At the r2SCAN+U+rVV10 level, BrClFeO2Pb2 (space group #8) shows an in-plane me* of 0.35 m_0, an n-type DOS effective mass of 0.73 m_0, a NC (300 K) of 1.6e+19 cm⁻³, an E(next same-spin CB) − E(lowest CB) of 0.58 eV, an effective hole mass of 20 m_0 and an in-plane hole mass of 13 m_0.